First-principles data

When Co$_2$GeSi [P2$_1$] is calculated with r2SCAN meta-GGA, the number of electrons in occupied 3p states per Si atom is 2.8 and the occupied Si 3p band center relative to the Fermi level is -5.14 eV.
When F$_6$InSb [C2/m] is calculated with r2SCAN meta-GGA, the electron density-of-states effective mass is 0.84 m0, the effective density of states in the conduction band at 300 K is 1.9e+19 cm⁻³, the gap to the next-higher conduction band is 2.18 eV, the effective mass of a hole (m*$_h$) is 1.4 m0, the density-of-states mass m$_d$* for holes is 4.5 m0 and the 300 K effective density of valence-band states N$_V$ is 2.4e+20 cm⁻³.
We ran r2SCAN meta-GGA on Al$_4$AuCaGe$_2$ [R-3m] and found that its lowest optical phonon frequency at Γ (imaginary shown as negative) is 69.29 cm⁻¹.
When O$_6$Ti$_2$W [P-31m] is calculated with r2SCAN+U, the modulus of elasticity in shear is 117 GPa and the modulus of elasticity is 301 GPa.
When the Li$_{Hg}$ defect in HgMg$_2$Se$_3$ [Cc] is calculated with r2SCAN+rVV10 with HSE06 band edges (remark: further charges may be stable), the 0–0 transition energy for electron capture starting from charge state 0 is 1.68 eV, the relaxation energy for electron capture in charge state 0 is 0.50 eV, the mean phonon energy ħω for electron capture at q = 0 is 24 meV, the S (Huang–Rhys, lower bound) for e⁻ capture at q = 0 is 20.9, the classical activation energy for non-radiative electron capture by a centre of charge 0 is 0.71 eV and the emission peak energy for radiative electron capture in charge state 0 is 1.19 eV.
We ran r2SCAN meta-GGA on GeNiSr [P2$_1$3] and found that its absorptive part of the interband relative permittivity at 0.5 eV is 31, its absorptive part of the interband relative permittivity at 0.75 eV is 38, its absorptive part of the interband relative permittivity at 1 eV is 33, its absorptive part of the interband relative permittivity at 1.25 eV is 20, its absorptive part of the interband relative permittivity at 1.5 eV is 20 and its absorptive part of the interband relative permittivity at 2 eV is 19.
We ran r2SCAN + spin-orbit coupling on n-type carriers in pyrite-type lead dioxide (remark: The undoped crystal's own electrons and holes change the coefficient by 10 μV/K or more up to 10¹⁹ per cm³ at 300 K, up to 10²⁰ at 600 K and up to 10²⁰ at 900 K, and the second set's often at heavier doping and lower temperature too. Those values, of which some even have their sign reversed, hang on the overlap, and on giving electrons and holes the same relaxation time. r2SCAN can close a real gap. HSE06 gives these bands no gap) and found that its S (300 K, doping 1e+18 cm⁻³) is 11 μV/K, its S (300 K, doping 1e+19 cm⁻³) is 3 μV/K and its S (300 K, doping 1e+20 cm⁻³) is -44 μV/K.
When Au$_7$CaGa$_2$Sn$_2$ [Cmmm] is calculated with r2SCAN meta-GGA, the volume-normalised absorption cross-section of a small spherical particle in water over 400–700 nm is 12 μm²/μm³ and the volume-normalised absorption cross-section of a small spherical particle in water over 700–1350 nm is 2.9 μm²/μm³.